First-principles data

crystal, space group, method, result
Be4ZnCdSe6, P1, PBEsol+D3(BJ), conventional cell volume 225.0 Å³; number of formula units Z 1; volume per atom 18.75 Å³
Fe9Al2Si, "P-3m1, no. 164", PBEsol, conventional cell volume 137.4 Å³; number of atoms in the cell 12
BaNiC, "I4/mmm, no. 139", r²SCAN, conventional cell volume (Z = 4) 253.9 Å³
Th2Al5Pt, "Amm2, no. 38", r²SCAN, conventional cell volume 334.5 Å³; number of formula units Z 2
Hf2MoC3, "C2/m, no. 12", HSE06, conventional cell volume 138.8 Å³; number of atoms in the cell 12
tetragonal dimanganese boride, "I4/mcm, no. 140", r²SCAN+rVV10, conventional cell volume (12 atoms) 109.0 Å³
wurtzite gallium arsenide, "P63mc, no. 186", PBE, conventional cell volume (4 atoms) 95.05 Å³; volume per atom 23.76 Å³
NaSnAs, "P63mc, no. 186", r²SCAN+D3(BJ), conventional cell volume (6 atoms) 159.2 Å³; volume per atom 26.53 Å³